CdCu2GeS3Se (Cm) by r²SCAN -> largest eigenvalue of κ_lat (r2SCAN, phonon BTE, T = 300 K) 4.82 W/mK
normal spinel Mg2SnO4 (Fd-3m), temperature: 300 by r²SCAN -> largest eigenvalue of κ_lat (r2SCAN, phonon BTE, T = 300 K) 27.66 W/mK, average LTC at 300 K excluding isotope scattering, from r2SCAN Boltzmann transport calculations 28.99 W/mK, proportion of heat-carrying phonon scattering due to four-phonon interactions in an r2SCAN BTE calculation at 300 K 2.9 %, mean free path above which phonons carry half of the heat at 300 K (Boltzmann transport, r²SCAN) 140.6 nm, BTE-calculated LTC along the a axis at 300 K using r2SCAN 27.66 W/mK, lattice thermal cond. κ_latt ∥ b (T = 300 K, r2SCAN, Boltzmann eq.) 27.66 W/mK